Calculated properties

AgMn4Se8Zn in F-43m
functional: Boltzmann equation in r2SCAN
r2SCAN average phonon linewidth-to-frequency ratio at room temperature: 2.2 %

BeCu2GeTe4 in I-42m, temperature: 300
functional: Boltzmann equation in r2SCAN
r2SCAN average phonon linewidth-to-frequency ratio at room temperature: 1.0 %
fraction of the phonon thermal conductivity carried by interband tunneling at room temperature (r2SCAN BTE): 0.60 %